Calculated properties

TiIrGa in P-62m by PBEsol with spin–orbit coupling → electrical resistivity at 300 K 100.0 μΩ·cm
TlAgAuS$_2$ in P2/c by r2SCAN → calculated SOC-corrected band gap 0.00 eV
NiMnCr$_2$O$_6$ in R3 by r²SCAN+U → axial strain ε$_a$ (%) at a volume strain of 1% 0.31, percent c-axis strain at 1% volumetric strain 0.38
Sn5AsTe4 in I4/mmm by r²SCAN+rVV10 → R at λ = 450 nm 71 %, R at λ = 550 nm 76 %, R at λ = 633 nm 78 %, R at λ = 650 nm 77 %
AgBiPtS3 in P212121 by r²SCAN shifted to the HSE06 gap with spin–orbit coupling → calculated absorption threshold measured from the band-gap energy 0.10 eV, photon energy at which the direct absorption coefficient reaches 10 μm⁻¹ 1.80 eV, direct optical absorption coefficient α at λ = 589 nm 23 per μm, ideal solar cell efficiency for a 0.5 μm thick absorber with direct absorption only 30.2 %
Cu$_2$HgSiTe$_3$S in Cm by r²SCAN with spin–orbit coupling (remark: The undoped crystal's own electrons and holes change the coefficient by 10 μV/K or more up to 10¹⁸ per cm³ at 300 K, up to 10¹⁹ at 600 K and up to 10²⁰ at 900 K, and the second set's often at heavier doping and lower temperature too. Those values, of which some even have their sign reversed, hang on the gap, and on giving electrons and holes the same relaxation time. r2SCAN usually makes a gap too narrow. HSE06 gives these bands a gap of 0.70 eV) → intrinsic S at 300 K -85 μV/K, intrinsic S at 600 K -75 μV/K, intrinsic S at 900 K -74 μV/K
C12H10AgN3O5 in C2 by r²SCAN with spin–orbit coupling → energy separation of the spin-split valence bands 0.00 meV, valence-band spin-splitting constant 0.06 eV Å, conduction-band spin splitting 0.00 meV
ZnGaAl$_5$ in P4/mmm by r2SCAN → imaginary part of the interband dielectric function at 0.5 eV 154, imaginary part of the interband dielectric function at 0.75 eV 95, imaginary part of the interband dielectric function at 1 eV 45, imaginary part of the interband dielectric function at 1.25 eV 34, imaginary part of the interband dielectric function at 1.5 eV 31, imaginary part of the interband dielectric function at 2 eV 33
XeF$_3$(010) (P2$_1$/c) on top of barium titanate (100) (Amm2) by r²SCAN+rVV10 with HSE06 band edges → valence band offset ΔE$_v$ (positive if lower in the substrate) -1.37 eV, conduction band offset ΔE$_c$ (positive if lower in the substrate) -0.65 eV
Ti$_4$AgAl$_5$ in P4/mmm by r2SCAN → formation energy from the elements -0.37 eV per atom
CuAuZn$_2$ in P4/mmm by r2SCAN → shear modulus μ 36.7 GPa, modulus of elasticity in tension 101 GPa, Poisson coefficient 0.37, volumetric mass density 11.5 g/cm³, bulk modulus under hydrostatic loading 134 GPa, universal elastic anisotropy (A$_U$) 2.6
Mn6O7F5 in P1 by r²SCAN+U shifted to the HSE06 gap → long-wavelength refractive index 2.10, optical dielectric constant 4.43, 589 nm refractive index 2.22, long-wavelength birefringence 0.370, birefringence at 589 nm 0.374, Abbe coefficient 11